Within HSE, Rb₃OsO₄(OH)₂ in #11 is found to have a calculated least direct gap of 2.13 eV.
SrV₂O₅ in #59 was studied in HSE, where its calculated least direct gap equals 3.33 eV.
Within HSE, RbK2TcO4 in I-42m is found to have a calculated least direct gap of 2.42 eV and a calculated band gap with spin-orbit coupling of 2.08 eV.
Within HSE, BaAg2GeS4 in I-42m is found to have a calculated least direct gap of 2.17 eV.
LiLuSn in #216 was studied in HSE, where its calculated least direct gap equals 1.31 eV.
CaMgNbO₄F in #15 was studied in HSE, where its calculated least direct gap equals 6.35 eV and its calculated band gap with spin-orbit coupling equals 6.35 eV.
KBaAsS4 in P21/m was studied in HSE, where its calculated least direct gap equals 2.92 eV and its calculated band gap with spin-orbit coupling equals 2.92 eV.
Within HSE, RbKLiAlF₆ in #166 is found to have a calculated least direct gap of 9.85 eV and a calculated band gap with spin-orbit coupling of 9.85 eV.
Within HSE, nitrate of potash phase IV is found to have a calculated least direct gap of 5.40 eV and a calculated band gap with spin-orbit coupling of 5.40 eV.
KTP-type potassium vanadyl phosphate was studied in r²SCAN+U, where its calculated least direct gap equals 1.28 eV.
Within HSE, CsFeO₄ in #62 is found to have a calculated least direct gap of 1.77 eV.
Within HSE, CuHg₂BS₄ in #121 is found to have a calculated least direct gap of 1.51 eV.